Computed values

Calculations on LaNi4Cu in P-6m2 with r²SCAN yield a unit cell volume of 85.26 Å³, a number of atoms in the cell of 6 and a volume per atom of 14.21 Å³. With r²SCAN, we obtain for ScMo3N6 in P6322 a volume of the unit cell (20 atoms) of 236.0 Å³ and a volume per atom of 11.80 Å³. With r²SCAN, we obtain for Ti$_4$InPbN$_2$ in P$\bar{6}$m2, No. 187 a unit cell volume (8 atoms) of 119.0 Å³. Calculations on α-BaZn$_2$As$_2$ in Pnma, No. 62 with r²SCAN+D3 yield a unit cell volume of 453.8 Å³ and a number of atoms in the cell of 20. Calculations on S in Cmcm with rev-vdW-DF2 yield a volume of the conventional unit cell of 188.3 Å³ and a number of atoms in the cell of 8. Calculations on BeNi in Pm$\bar{3}$m, No. 221 with SevenNet-0 (machine-learned potential) yield a cell volume V of 17.67 Å³, a number of formula units Z of 1 and a volume per atom of 8.836 Å³. Calculations on MoNi5Si6 in P4mm with HSE12s+SOC yield a unit cell volume (12 atoms) of 140.7 Å³. With PBEsol, we obtain for Sn2Pb2GeSTe4 in Imm2 a cell volume V of 600.3 Å³ and a number of formula units Z of 2. Calculations on Na$_3$InO$_3$ in P$\bar{1}$, No. 2 with r²SCAN yield a unit cell volume (Z = 2) of 212.4 Å³ and a volume per atom of 15.17 Å³. Calculations on Pr$_2$CuSi$_2$ in C2/m, No. 12 with r²SCAN yield a cell volume V (Z = 4) of 445.2 Å³ and a volume per atom of 22.26 Å³. With PBEsol, we obtain for Mn$_7$Al$_2$ in P$\bar{3}$m1, No. 164 (remark: doubtful) a cell volume V (Z = 1) of 100.3 Å³. Calculations on Mg$_2$Al$_2$CdS$_6$ in C2/m, No. 12 with PET-OMat-S (machine-learned potential) yield a volume of the conventional unit cell of 415.6 Å³ and a number of atoms in the cell of 22. With rev-vdW-DF2, we obtain for Sr$_6$Cu$_2$AuBi$_3$ in Immm, No. 71 a unit-cell volume (Z = 2) of 761.6 Å³. Calculations on BaGeAs in P$\bar{6}$m2, No. 187 with r²SCAN yield a cell volume V of 87.54 Å³ and a number of atoms in the cell of 3. With PBE+D3, we obtain for K$_4$ZnAs$_2$ in R$\bar{3}$m, No. 166 a volume of the unit cell (hexagonal axes, 21 atoms) of 762.4 Å³. Calculations on Sc$_2$CoRuC$_4$ in P$\bar{4}$m2, No. 115 with PBEsol yield a unit cell volume (Z = 1) of 85.21 Å³.